[PBEsol, harmonic, at constant volume] cesium cadmium bromide (CsCdBr3) [Imma, orthorhombic]: PBEsol harmonic phonon heat capacity CV at 298 K = 123.0 J/(mol K)
[PBEsol, harmonic, at constant volume] Cd2Sm [P6/mmm, hexagonal]: PBEsol harmonic phonon heat capacity CV at 298 K = 73.5 J/(mol K)
[PBEsol, harmonic, at constant volume] Ag5InLi2 [I4/mmm, tetragonal]: PBEsol harmonic phonon heat capacity CV at 298 K = 187.2 J/(mol K)
[PBEsol, harmonic, at constant volume] BeF6Hf [P1, triclinic]: PBEsol harmonic phonon heat capacity CV at 298 K = 153.6 J/(mol K)
[PBEsol, harmonic, at constant volume] BaFe2HoO5 [P4/mmm, tetragonal]: PBEsol harmonic phonon heat capacity CV at 298 K = 190.8 J/(mol K)
[PBEsol, harmonic, at constant volume] RaCd2As2 [I4/mmm]: PBEsol harmonic phonon heat capacity CV at 298 K = 122.0 J/(mol K)
[PBEsol, harmonic, at constant volume] H5LaNi2 [Cmm2, orthorhombic], element: H: PBEsol harmonic phonon heat capacity CV at 298 K = 92.8 J/(mol K)
[PBEsol, harmonic, at constant volume] AlGeSc [Cmcm, orthorhombic], element: Ge: PBEsol harmonic phonon heat capacity CV at 298 K = 68.7 J/(mol K)
[PBEsol, harmonic, at constant volume] GeHfTe [P4/nmm, tetragonal], element: Te: PBEsol harmonic phonon heat capacity CV at 298 K = 71.7 J/(mol K)
[PBEsol, harmonic, at constant volume] As2Pd2Sr3 [Immm, orthorhombic]: PBEsol harmonic phonon heat capacity CV at 298 K = 170.1 J/(mol K)
[PBEsol, harmonic, at constant volume] Au2LaSi2 [I4/mmm, tetragonal], element: Au: PBEsol harmonic phonon heat capacity CV at 298 K = 116.5 J/(mol K)
[PBEsol, harmonic, at constant volume] RbKBr2 [Fm-3m]: PBEsol harmonic phonon heat capacity CV at 298 K = 98.8 J/(mol K)